{"formula": "YCuOSe", "sg": "P4/nmm", "xc": "r²SCAN", "band edge's slope at 300 K (valence edge at a fixed lattice) [meV/K]": 0.09, "band edge's zero point shift (valence edge at a fixed lattice) [meV]": 67, "band edge's shift at 300 K (valence edge at a fixed lattice) [meV]": 76}
{"formula": "takedaite (Ca3(BO3)2)", "xc": "r²SCAN", "band edge's slope at 300 K (valence edge at a fixed lattice) [meV/K]": 0.48, "band edge's zero point shift (valence edge at a fixed lattice) [meV]": 355, "band edge's shift at 300 K (valence edge at a fixed lattice) [meV]": 431}
{"formula": "silver indium aluminum telluride (Ag2InAlTe4)", "sg": "I-4", "xc": "r²SCAN", "band edge's slope at 300 K (conduction edge at a fixed lattice) [meV/K]": -0.18, "band edge's zero point shift (conduction edge at a fixed lattice) [meV]": -16, "band edge's shift at 300 K (conduction edge at a fixed lattice) [meV]": -61}
{"formula": "larnite (Ca2SiO4)", "xc": "r²SCAN", "band edge's slope at 300 K (valence edge at a fixed lattice) [meV/K]": 0.85, "band edge's zero point shift (valence edge at a fixed lattice) [meV]": 574, "band edge's shift at 300 K (valence edge at a fixed lattice) [meV]": 722}
{"formula": "barium zirconium titanium oxide (Ba2ZrTiO6)", "sg": "Fm-3m", "xc": "r²SCAN", "band edge's slope at 300 K (valence edge at a fixed lattice) [meV/K]": 0.21, "band edge's zero point shift (valence edge at a fixed lattice) [meV]": 245, "band edge's shift at 300 K (valence edge at a fixed lattice) [meV]": 272}
{"formula": "delafossite CuAlO2", "sg": "R-3m", "xc": "r²SCAN", "band edge's slope at 300 K (conduction edge at a fixed lattice) [meV/K]": -0.34, "band edge's zero point shift (conduction edge at a fixed lattice) [meV]": -142, "band edge's shift at 300 K (conduction edge at a fixed lattice) [meV]": -208}
{"formula": "Ba4Te2SeS", "sg": "P2/m", "xc": "r²SCAN", "band edge's slope at 300 K (conduction edge at a fixed lattice) [meV/K]": -0.12, "band edge's zero point shift (conduction edge at a fixed lattice) [meV]": -40, "band edge's shift at 300 K (conduction edge at a fixed lattice) [meV]": -62}
{"formula": "magnesium iron hydride (Mg2FeH6)", "sg": "Fm-3m", "xc": "r²SCAN", "band edge's slope at 300 K (valence edge at a fixed lattice) [meV/K]": 0.41, "band edge's zero point shift (valence edge at a fixed lattice) [meV]": 352, "band edge's shift at 300 K (valence edge at a fixed lattice) [meV]": 412}